DFT results

crystal  symmetry  method  remark  result
IrSr₂C  Immm, #71  r²SCAN+rVV10  -  permittivity at 633 nm (ε1) -2.2; permittivity at 633 nm (ε2) 5.0
Bi2CuO4  P4/ncc  GGA-PBEsol  not the ground state  lowest optical phonon at the zone centre (negative if imaginary) 43.92 cm⁻¹
Zn₃MgO₄  Cm, #8  HSE  -  electronic permittivity 3.47; refractive index 1.86; birefringence 0.016; reflectance below the gap 0.091; electronic polarisability 10.2 Å³ per formula unit
Eu₂KF₈  C2/m, #12  r²SCAN  -  electrons per atom (filled shells, F 2p) 5.5; band centre from the Fermi level (filled shells, F 2p) -1.73 eV